Calculated properties

Calculations on RhPtSi [F-43m] with DFT-r2SCAN yield an interband part of Im ε(ω) at a photon energy of 0.5 eV of 16, an interband part of Im ε(ω) at a photon energy of 0.75 eV of 16, an interband part of Im ε(ω) at a photon energy of 1 eV of 16, an interband part of Im ε(ω) at a photon energy of 1.25 eV of 17, an interband part of Im ε(ω) at a photon energy of 1.5 eV of 16 and an interband part of Im ε(ω) at a photon energy of 2 eV of 19.

With r2SCAN+rVV10 with HSE06 band edges, we obtain for a Rb2Te (111) (Fm-3m)/B6O (10-11) (R-3m) junction a valence-band offset (Rb2Te minus B6O) of 0.233 eV and a conduction-band offset (Rb2Te minus B6O) of -0.0501 eV.

Calculations on aluminum iodate [P63] with DFT-r2SCAN yield a K/μ of 1.64, a speed of longitudinal sound waves of 3.82 km/s, a transverse wave speed cT of 2.22 km/s, an average speed of sound of 2.46 km/s, a characteristic Debye temperature Θ of 303 K and a minimum lattice thermal conductivity of 0.78 W/m·K.

Calculations on RbPaF6 [Cmme] with r2SCAN+rVV10 yield a total magnetic moment per atom of 0.0 μB per atom.

Calculations on LaNdTe3 [Pnma] with DFT-HSE06 (remark: 4f levels left out) yield a calculated min. direct gap of 0.62 eV.

With DFT-r2SCAN, we obtain for KAgTeF6 [P3] a n(K 3p) per atom summed over filled states of 6.0, a DOS-weighted average of E − E_VBM over occupied K 3p states of -10.68 eV, a n(Ag 4d) per atom summed over filled states of 9.9, a DOS-weighted average of E − E_VBM over occupied Ag 4d states of -0.67 eV, a n(Te 5s) per atom summed over filled states of 1.6 and a DOS-weighted average of E − E_VBM over occupied Te 5s states of -8.44 eV.

With r2SCAN+rVV10, we obtain for CuHgUI6 [C2] a largest spin magnetic moment in an atom-centered sphere of 2.52 μB.

With DFT-r2SCAN, we obtain for LaZnAsN [R3m] a real relative permittivity (n² − k²) at 633 nm of -1.0 and an imaginary part of the dielectric function at 633 nm of 3.6.

Calculations on V3Te4Se2 [P3m1] with r2SCAN+rVV10 yield a volume per atom of 25 Å³ per atom.

Calculations on BaAu3Si [I4mm] with DFT-r2SCAN yield an electronic density of states near the Fermi level (within about 0.2 eV) of 0.418 states/eV per atom.

Calculations on CrCoIrPdPtZn3 [P4/nmm] with DFT-r2SCAN yield a volume per atom of 14 Å³ per atom.

With DFT-r2SCAN, we obtain for MgRh5Al4 [P4/mmm] an interband part of Im ε(ω) at a photon energy of 0.5 eV of 38, an interband part of Im ε(ω) at a photon energy of 0.75 eV of 21, an interband part of Im ε(ω) at a photon energy of 1 eV of 23, an interband part of Im ε(ω) at a photon energy of 1.25 eV of 24, an interband part of Im ε(ω) at a photon energy of 1.5 eV of 22 and an interband part of Im ε(ω) at a photon energy of 2 eV of 18.